DFT results

| Compound | Symmetry | Case | Theory | Remark | Result |
|---|---|---|---|---|---|
| tetragonal Cu<sub>2</sub>BeSiTe<sub>4</sub> | #121 | Al substituting for Si (Al<sub>Si</sub>), under the most favorable growth conditions for the defect | r2SCAN+rVV10 with HSE06 band edges | - | formation energy with Fermi level in mid gap -0.14 eV |
| LaVO4 | P21/c | F on O's site, site 4e at 0.39 0.22 0.12 | r2SCAN with HSE06 band edges | further charges may be stable | transition level above valence band (+1/0) 3.59 eV; transition level below conduction band (+1/0) 1.56 eV |
| tetragonal Ca<sub>4</sub>Sb<sub>2</sub>O(001)/orthorhombic Si<sub>2</sub>CN<sub>4</sub>(100) heterojunction | - | - | r2SCAN+rVV10 with HSE06 band edges | - | valence offset (film less substrate) 2.12 eV; conduction offset (film less substrate) -2.28 eV |
| AgCuZnAl | P4mm | - | PET-OMat-S (machine-learned potential) | doubtful: it relaxed to a cell whose proportions differ from the given one's by over 8% | lowest optical phonon at the zone centre (negative if imaginary) 80.18 cm⁻¹ |
| orthorhombic Ag<sub>2</sub>SnGeS<sub>4</sub> | #31 | S vacancy (V<sub>S</sub>), 4b position, fractional coordinates 0.2, 0.19, 0.59, optimal growth conditions for forming the defect | r2SCAN with HSE06 band edges | further charges may be stable | formation energy with Fermi level in mid gap 0.97 eV |
| triclinic NH<sub>4</sub>TlCl<sub>3</sub> | #1 | - | r2SCAN+rVV10 | - | energy above hull 19 meV/atom; cohesive energy 3.07 eV/atom; density 3.44 g/cm³; formation energy with spin-orbit coupling -0.790 eV/atom |
| Y4RuPt3 | P4/mmm | - | r²SCAN | - | states at the Fermi level 0.41 per eV per atom |
| rhombohedral Bi<sub>2</sub>ZnPdO<sub>6</sub> | #146 | free carriers (electrons) | HSE06 with spin–orbit coupling | - | Seebeck coefficient at 600 K (doping 1e+18 per cm³) -612 μV/K; Seebeck coefficient at 600 K (doping 1e+19 per cm³) -414 μV/K; Seebeck coefficient at 600 K (doping 1e+20 per cm³) -224 μV/K; Seebeck coefficient at 600 K (doping 1e+21 per cm³) -74 μV/K |